MgSnGeBr<sub>6</sub> in P4<sub>2</sub>nm / r2SCAN+rVV10 / zz component of the Ge electric-field-gradient tensor in its principal axis system: 1.99 ×10²¹ V/m² / germanium electric field gradient (EFG) asymmetry parameter: 0.89 / magnitude of the Ge quadrupole coupling constant: 9.42 MHz / highest NQR transition frequency for Ge: 1.46 MHz